Within PBEsol+DMFT, Nb2C (space group P-3m1) (biaxially strained by +1.5% in the (10-10) plane) is found to have a γ_el of 2.829 mJ/(mol K²). In the lab, unstrained NbC0.5 (alloy, orthorhombic) shows a Sommerfeld coefficient of 0.839 mJ/(mol K²).

Within r²SCAN, TiTa2Mn (space group P4/mmm) is found to have an energy above hull (E_hull) of 66 meV per atom, a cohesive energy per atom of 5.96 eV atom⁻¹, a DOS at the Fermi level of 0.89 per eV per atom, a band value of the electronic specific heat coefficient of 8.40 mJ/(mol K²), a crystal density of 12.22 g/cm³ and a formation energy with SOC of -0.016 eV atom⁻¹.